Computed values

[r2SCAN] melt-quenched amorphous Zr–Si–B (79 at.% Zr, 8 at.% Si and 13 at.% B) (remark: a learned potential made the glass; this method failed its lab check): thermal conductivity at 300 K = 4.69 W/(m·K), electronic thermal conductivity κe at T = 300 K = 4.15 W/(m·K), lattice component of the thermal conductivity at 300 K = 0.55 W/(m·K)
[r2SCAN] amorphous W60Zr26Ta14 (remark: a learned potential made the glass; this method failed its lab check): thermal conductivity at 300 K = 5.43 W/(m·K), electronic thermal conductivity κe at T = 300 K = 4.88 W/(m·K), lattice component of the thermal conductivity at 300 K = 0.54 W/(m·K)
[r2SCAN] melt-quenched amorphous Mo–W–B (52 at.% Mo, 33 at.% W and 15 at.% B) (remark: a learned potential made the glass; this method failed its lab check): thermal conductivity at 300 K = 6.12 W/(m·K), electronic thermal conductivity κe at T = 300 K = 5.52 W/(m·K), lattice component of the thermal conductivity at 300 K = 0.60 W/(m·K)